Simulation summary

Calculations on K4BeP2 in R-3m with r2SCAN+rVV10 yield a volume of the unit cell (hexagonal axes) of 663.4 Å³ and a number of atoms in the cell of 21.